- TlCu₂TaS₄ [Ama2]: DFT (r2SCAN) total spin moment 0.00 μB/formula unit
- Ba2Sr2As2O [I4/mmm]: DFT (r2SCAN) total spin moment 0.00 μB/formula unit